{"compound": "ZrAu3", "space_group": "#59", "system": "element: Au", "method": "r2SCAN, with a core hole", "mean E_B(Au 4f7/2) with the core hole included [eV]": 84.61, "site-to-site spread in Au 4f7/2 binding energy (max − min) [eV]": 0.00}